DFT results

AmBa2O6Te (R-3) by r²SCAN -> states at Fermi level with spin-orbit coupling 0.14 per eV per atom
Cd2HgSeTe2 (Cmc2_1), Cr dopant on a Cd site by r2SCAN+rVV10 with HSE06 band edges -> unpaired electrons (charge +1) 3, unpaired electrons (charge 0) 4
CdCu2GeSe3Te (Cm) by r2SCAN+SOC (remark: The undoped crystal's own electrons and holes change the coefficient by 10 μV/K or more up to 10¹⁸ per cm³ at 300 K, up to 10¹⁹ at 600 K and up to 10²⁰ at 900 K, and the second set's often at heavier doping and lower temperature too. Those values, of which some even have their sign reversed, hang on the gap, and on giving electrons and holes the same relaxation time. r2SCAN usually makes a gap too narrow. HSE06 gives these bands a gap of 0.72 eV) -> undoped carriers of each sign (300 K) 2.1e+17 per cm³, undoped carriers of each sign (600 K) 2.5e+18 per cm³, undoped carriers of each sign (900 K) 1.1e+19 per cm³
K6O8Xe (P-1) by HSE06 -> computed least direct gap 2.33 eV
AgMgSr2 (Fm-3m), La dopant on a Sr site, 1 in 16 by HSEsol -> density of states within about 0.4 eV of the Fermi level 0.703 states/eV per atom
Al16Hf6Pt7 (Fm-3m) by r²SCAN -> volume 16.1 Å³/atom
Ni3Pt2Cu (C2/m) by r²SCAN -> density 14 g/cm³
ClCsHRb (R3m), +1.6% biaxial strain in the (0001) plane by r²SCAN -> lowest optical phonon at the zone centre (negative if imaginary) 50.03 cm⁻¹
Gd2HgO4 (C2/m) by r²SCAN -> energy above hull 0.0 meV/atom, cohesive energy 5.65 eV/atom, density 8.87 g/cm³, formation energy with spin-orbit coupling -2.815 eV/atom
Al4Cu3PtY2 (P-4m2) by r²SCAN -> permittivity at 633 nm (ε1) -9.7, permittivity at 633 nm (ε2) 9.9
C2Hf4PSi (P-6m2) by r²SCAN -> states at the Fermi level per eV per atom of its element (Hf 5d) 0.53, states at the Fermi level per eV per atom of its element (Si 3p) 0.097, states at the Fermi level per eV per atom of its element (C 2p) 0.039, states at the Fermi level per eV per atom of its element (P 3p) 0.069
BaGeLi2Se3Te (Cm) by r2SCAN+rVV10 -> volume 26.9 Å³/atom